{"formula": "CsTlI3", "sg": "Pm-3m", "xc": "PBE", "volume of the conventional unit cell [Å³]": 248.3, "number of atoms in the cell": 5}
{"formula": "La3Co7Pt2", "sg": "R-3m", "xc": "r2SCAN", "unit cell volume (hexagonal axes) [Å³]": 605.5, "number of formula units Z": 3}
{"formula": "Rb2Se2O7", "sg": "C2/c, #15", "xc": "r2SCAN", "conventional cell volume (Z = 4) [Å³]": 799.9}
{"formula": "Pb3Pa2O8", "sg": "I4/mmm", "xc": "r2SCAN", "unit cell volume [Å³]": 420.9, "number of atoms in the cell": 26}
{"formula": "K2PbSb2", "sg": "Ibam, #72", "xc": "r2SCAN", "volume of the unit cell (Z = 4) [Å³]": 839.2}
{"formula": "Na5InS4", "sg": "P2_12_12, #18", "xc": "r2SCAN", "unit cell volume [Å³]": 487.2, "number of atoms in the cell": 20}
{"formula": "WCoSi", "sg": "Cmcm, #63", "xc": "r2SCAN+rVV10", "cell volume [Å³]": 285.6, "number of formula units Z": 8, "volume per atom [Å³]": 11.90}
{"formula": "Cu3VSe4", "sg": "P-43m", "xc": "r2SCAN+rVV10", "unit cell volume (Z = 1) [Å³]": 169.3, "volume per atom [Å³]": 21.16}
{"formula": "SrNiOS", "sg": "Pmmm, #47", "xc": "revPBE", "unit cell volume [Å³]": 75.77, "number of formula units Z": 1}
{"formula": "Hf2Ta3Sb4", "sg": "Cm", "xc": "PBEsol", "volume of the conventional unit cell [Å³]": 387.3, "number of atoms in the cell": 18, "volume per atom [Å³]": 21.51}
{"formula": "In4Al4P4Sb3As", "sg": "R3m", "xc": "PBE", "cell volume (hexagonal axes, 48 atoms) [Å³]": 1314}
{"formula": "LaIrC", "sg": "P4/mmm, #123", "xc": "r2SCAN+rVV10", "unit cell volume (Z = 1) [Å³]": 57.18, "volume per atom [Å³]": 19.06}
{"formula": "Ag3BS3", "sg": "R-3c, #167", "xc": "SevenNet-0 (machine-learned potential)", "remark": "doubtful: it relaxed to a cell whose proportions differ from the given one's by over 8%", "volume of the conventional unit cell (hexagonal axes) [Å³]": 1790, "number of formula units Z": 12, "volume per atom [Å³]": 21.31}
{"formula": "CaPS3", "sg": "C2/m, #12", "xc": "LDA", "unit cell volume [Å³]": 454.1, "number of atoms in the cell": 20, "volume per atom [Å³]": 22.70}
{"formula": "GeS2", "sg": "I-42d", "xc": "r2SCAN", "volume of the unit cell [Å³]": 290.6, "number of atoms in the cell": 12, "volume per atom [Å³]": 24.22}
{"formula": "TaReSi", "sg": "P-62m, #189", "xc": "r2SCAN+SOC", "cell volume V (Z = 3) [Å³]": 132.5}
{"formula": "BaPt2Ni", "sg": "R-3m, #166", "xc": "LDA", "unit-cell volume (hexagonal axes) [Å³]": 263.6, "number of formula units Z": 3, "volume per atom [Å³]": 21.96}
{"formula": "K5CuSb2", "sg": "R-3m", "xc": "PBEsol", "unit-cell volume (hexagonal axes) [Å³]": 836.7, "number of atoms in the cell": 24, "volume per atom [Å³]": 34.86}
{"formula": "RbLi2CuSe2", "sg": "I4mm, #107", "xc": "PBEsol", "unit-cell volume [Å³]": 290.5, "number of formula units Z": 2, "volume per atom [Å³]": 24.21}
{"formula": "Y2AsBi", "sg": "P4/mmm, #123", "xc": "MS2", "unit cell volume [Å³]": 110.7, "number of formula units Z": 1}
{"formula": "CoCu", "sg": "P-6m2, #187", "xc": "SevenNet-0 (machine-learned potential)", "conventional cell volume (2 atoms) [Å³]": 22.87, "volume per atom [Å³]": 11.43}
{"formula": "Hf2ZrSi3N8", "sg": "P1", "xc": "MACE-MPA-0+D3(BJ) (machine-learned potential)", "volume of the conventional unit cell (14 atoms) [Å³]": 159.7}
{"formula": "half-Heusler MnPdSb", "xc": "r2SCAN", "volume of the conventional unit cell (Z = 4) [Å³]": 239.1}
{"formula": "antimony sulfobromide", "sg": "C2/m, #12", "xc": "PBEsol+D3(BJ)", "volume of the conventional unit cell [Å³]": 291.6, "number of atoms in the cell": 12}
{"formula": "Mn2Al", "sg": "I4/mmm, #139", "xc": "OFR2", "volume of the unit cell [Å³]": 67.38, "number of atoms in the cell": 6}
{"formula": "TaNbBi2", "sg": "Imm2, #44", "xc": "r2SCAN", "unit cell volume [Å³]": 183.4, "number of formula units Z": 2}
{"formula": "CaPd3Si2", "sg": "P6/mmm, #191", "xc": "PBEsol", "conventional cell volume (6 atoms) [Å³]": 100.3, "volume per atom [Å³]": 16.71}
{"formula": "Ti5Cr", "sg": "Cmmm, #65", "xc": "HSE12s", "unit cell volume (12 atoms) [Å³]": 193.9, "volume per atom [Å³]": 16.16}
{"formula": "TaNbSe5", "sg": "Pm, #6", "xc": "PBEsol", "conventional cell volume [Å³]": 193.0, "number of formula units Z": 1}
{"formula": "RuRh4Al5", "sg": "P4/mmm, #123", "xc": "PBEsol", "unit-cell volume (Z = 1) [Å³]": 131.2}
{"formula": "sodium trititanate", "sg": "P2_1/m, #11", "xc": "PBE", "volume of the conventional unit cell [Å³]": 298.1, "number of formula units Z": 2, "volume per atom [Å³]": 12.42}
{"formula": "CaSc2ThO6", "sg": "R3, #146", "xc": "HSE06", "unit cell volume (hexagonal axes) [Å³]": 395.7, "number of formula units Z": 3}